Simulation summary

V2O5 (P4/n), temperature: 900, bands: hse06, carriers: electrons, doping: 19 / phonons at Γ and the response to a field (r²SCAN+rVV10) / DC dielectric constant specified in the AMSET settings 30.9 / effective polar-optical-phonon (POP) energy 90 meV
Zn5Te4S (Imm2) / phonons at Γ and the response to a field (r²SCAN) / DC dielectric constant specified in the AMSET settings 10.5 / effective polar-optical-phonon (POP) energy 28 meV